Computed values

At the r2SCAN+rVV10 level, SnMgNa2S4 [P2/m] shows a conventional cell volume of 159.8 Å³ and a number of atoms in the cell of 8. According to PET-OMat-S (machine-learned potential), 4H-zinc sulphide has a conventional cell volume (8 atoms) of 161.7 Å³. According to PET-MAD-S 1.6 (machine-learned potential), Ga3AlAs4 [R3m] has a conventional cell volume (hexagonal axes) of 548.1 Å³, a number of formula units Z of 3 and a volume per atom of 22.84 Å³. According to EAM (force field), Cu3AgPt2 [P4/mmm] has a conventional cell volume of 80.59 Å³ and a number of atoms in the cell of 6.